CuGa3O5 (space group P1, No. 1) by a learned potential, on a structure that the potential relaxed and DFT didn't -> volume after relaxation with a machine-learning interatomic potential instead of DFT 12.94 Å³ per atom, E_f (MLIP energy and geometry, not DFT-relaxed) -1.832 eV per atom, energy relative to competing phases from a machine-learning potential, on a geometry optimized with the potential but not with DFT 170 meV atom⁻¹